Calculated properties

## α-ThSi2-type LaSi2(103) [I4_1/amd]
r2SCAN results
vacuum work function: 4.03 eV

## Ca2AgN(001) [Cmcm], 14.6 Å thick film
optB88-vdW results
vacuum work function: 3.11 eV

## WNi4P16(001) [C2/c], P-terminated, with P and NiP beneath
r2SCAN results
vacuum work function: 5.22 eV

## Ni3VTe2Se2(001) [Cmm2], Ni-terminated, with 2 Te beneath
r2SCAN results
vacuum work function: 4.02 eV

## La2Rh6B [Fm-3m], (110) surface, ending in La2Rh2B over 4 Rh
r2SCAN results
vacuum work function: 2.98 eV

## CuAu-type NbIr(101), 9.1 Å thick film
HSE06 results
remark: doubtful: the cells may differ in a second way, such as a distortion that only some of them made, so their differences needn't come from the stated change
vacuum work function: 4.61 eV

## HfTaGe(100) [P4/nmm], 9.5 Å thick film
HISS+SOC results
vacuum work function: 4.38 eV

## Y2ZnIn [Fm-3m], (110) surface, 5.1 Å film
LDA results
vacuum work function: 3.68 eV

## TaCo3(01-12) [R-3m], TaCo-terminated, with 2 Co beneath
r2SCAN results
vacuum work function: 4.91 eV

## MnNi2(130) [Immm]
r2SCAN results
vacuum work function: 4.41 eV

## KOsOCl4, Ca(K) defect in a sheet, substituted fraction x = 1/4
r2SCAN results
vacuum work function: 6.85 eV

## TiNbO4(001) [Cm], terminated by half a plane of Nb, with O beneath
r2SCAN results
vacuum work function: 3.92 eV

## La5Ru19P12(10-10) [P-62m], LaRu3P2-terminated, with Ru beneath
r2SCAN results
vacuum work function: 3.65 eV

## IrPtGe4, (110) film, ~8 Å thick, outermost Ir replaced by Pd
PBEsol results
vacuum work function: 4.78 eV

## GdAg2In [Fm-3m], (111) surface, ending in half a plane of Ag over In
r2SCAN results
vacuum work function: 4.11 eV

## LaPt2In(0001) [P6_3/mmc], terminated by half a plane of In, with Pt beneath
r2SCAN results
vacuum work function: 4.01 eV

## Sr8Fe3N8(010) [C2/m], Sr8Fe3N8-terminated, with Sr8Fe3N8 beneath
r2SCAN results
vacuum work function: 2.57 eV

## ZrAuGa(11-20) [P6_3mc], 6.5 Å thick film
r2SCAN+SOC results
vacuum work function: 4.58 eV

## Zr2SeTe3 [P-3m1], sheet, 1 layer
rVV10 results
vacuum work function: 5.04 eV

## A15 Mo3Si(110), Si-terminated, with Mo beneath
r2SCAN results
vacuum work function: 4.64 eV

## Ba4Zn3Al(001) [Pmm2], Ba-terminated, with Zn and Zn beneath
r2SCAN results
vacuum work function: 1.93 eV

## Gd3ScO [Pm-3m], (111) surface, ending in half a plane of O over Gd3Sc
r2SCAN results
vacuum work function: 3.51 eV

## Mg6Cu2In(010) [Immm]
r2SCAN results
vacuum work function: 3.11 eV

## Ag6CdF12(10-11) [R-3]
r2SCAN results
vacuum work function: 6.58 eV

## HfGe2(112) [P4/nmm]
r2SCAN results
vacuum work function: 4.44 eV

## Cu2InSeS2(001) [Cc], terminated by half a plane of Cu, with In beneath
r2SCAN results
vacuum work function: 5.06 eV

## Fe4Pd4Ni5(100) [I4/m], 14.0 Å thick film
r2SCAN results
vacuum work function: 4.46 eV

## AuCu3-type ScIn3 [Pm-3m], (110) surface, ending in half a plane of In over ScIn
r2SCAN results
vacuum work function: 3.99 eV

## Li2Pt2Sn(2-10) [P-1]
r2SCAN+rVV10 results
vacuum work function: 3.42 eV

## HfAuAl [P-62m], (10-10) surface, 17.5 Å film
v2-sregTM results
vacuum work function: 4.04 eV

## SrLa3Cr4O12(001) [Cm], SrLaO2-terminated, with O, Cr2O2 and O beneath
r2SCAN results
vacuum work function: 2.38 eV

## TiS [P63/mmc], (11-20) surface, 8.0 Å film
PBEsol results
vacuum work function: 3.73 eV